First-principles data

CoIrPt₆ intermetallic [I4/mmm, tetragonal]; DFT (r2SCAN); cell volume (Z = 2): 235.5 Å³
antifluorite beryllium carbide; hybrid DFT (HSE06); cell volume: 79.84 Å³; number of formula units Z: 4; volume per atom: 6.654 Å³
MnFe₄ intermetallic [I4/m, tetragonal]; DFT (r2SCAN); cell volume (Z = 2): 123.7 Å³
tantalum metal [Im3̄m, cubic]; r2SCAN+D4; cell volume: 35.96 Å³; number of atoms in the cell: 2
Cr3Si-type OsMo₃; PET-OMAD-S (machine-learned potential); cell volume: 120.7 Å³; number of atoms in the cell: 8
CuAu6Al2 [Fmmm]; DFT (r2SCAN); cell volume (Z = 4): 581.0 Å³
InGeScTe₃ [C2, monoclinic]; DFT (PBEsol); cell volume (Z = 2): 333.4 Å³
Hg₂CdTeSSe [P2₁, monoclinic]; PET-OMAD-S (machine-learned potential); cell volume: 349.6 Å³; number of atoms in the cell: 12
Ge3S2Se [I4/mmm]; DFT (PBEsol); cell volume (Z = 2): 237.9 Å³
Cd2ZnS2Te [P1]; DFT (PBEsol); cell volume (Z = 2): 306.8 Å³
titanium vanadium osmium boride TiVOs₆B₁₆ [P6̄m2, hexagonal]; DFT (r2SCAN); cell volume (Z = 1): 213.8 Å³; volume per atom: 8.910 Å³
rubidium lithium lead sulfide RbLiPb₂S₃ [Cm, monoclinic]; PET-MAD-S 1.6 (machine-learned potential) (remark: doubtful: it relaxed to a cell whose proportions differ from the given one's by over 8%); cell volume (14 atoms): 424.6 Å³